Calculated properties

Calculations on rhombohedral LiScSn2O6 [R3] (uniaxial strain ∥ [0001]: -2.4%) with rigid-ion Morse (force field) yield a lowest optical phonon frequency at Γ (imaginary shown as negative) of 165.4 cm⁻¹.
Calculations on Pd3Au2Sb2 [C2/m] with r²SCAN yield a D(E_F) with spin-orbit interaction of 0.24 per eV per atom.
Calculations on tetragonal TaNbPd [I4mm] with r²SCAN yield a formation energy of -0.22 eV atom⁻¹.
Calculations on triclinic Na6GaP3 [P-1] with r²SCAN shifted to the HSE06 gap yield a calculated E_onset − E_g of 0.06 eV, a direct absorption onset at α = 10 μm⁻¹ of 2.55 eV, a 589 nm absorption coefficient due to k-conserving transitions of 3.8 per μm and a limiting efficiency of a 0.5-micrometre-thick solar cell based on the direct absorption spectrum of 24.7 %.